DFT results

[DFT-PBEsol] lead mercury zinc telluride Pb2Hg2Zn3Te7 (R3m, rhombohedral), on the lattice of Cd2Hg2Zn3Te7 (remark: without LO-TO splitting): top optical phonon = 198 cm⁻¹
[DFT-PBEsol] vanadium platinum silicide V2PtSi2 (Immm, orthorhombic) (remark: without LO-TO splitting): top optical phonon = 542 cm⁻¹
[N12] ZnNi2Ga (Fm-3m) (remark: without LO-TO splitting): top optical phonon = 228 cm⁻¹
[DFT-r2SCAN] InSnSb (P3m1), on the lattice of AuSnSb (remark: without LO-TO splitting): top optical phonon = 150 cm⁻¹